Calculated properties

| compound | symmetry | theory | result |
|---|---|---|---|
| CaPd2Zn2 | I4/mmm | DFT (r2SCAN) | solar-weighted absorptance of a planar surface 30 %; Q_LSP (−ε′/ε″) at 633 nm 1.26; reflectivity at 633 nm 74 %; visible light transmittance of a film 10 nm thick 39 %; reflectance difference between polarizations at 633 nm 2 points; second-highest principal plasma energy divided by the highest 1 |
| TaSeS | P3m1 | DFT (r2SCAN) | solar-weighted absorptance of a planar surface 54 %; Q_LSP (−ε′/ε″) at 633 nm 0.33; reflectivity at 633 nm 50 %; visible light transmittance of a film 10 nm thick 66 % |